BEEF-vdW predicts that trigonal Cd4 S2 Se1 Te1 (P3m1, trigonal) has a formation energy from the elements of -0.6 eV/atom. r²SCAN+rVV10 predicts that triclinic C$_{18}$H$_{24}$N$_{4}$O$_{8}$S$_{2}$ (P-1, triclinic) has a C45 of -4.6 GPa, a C46 of -2.0 GPa and a C56 of 3.1 GPa.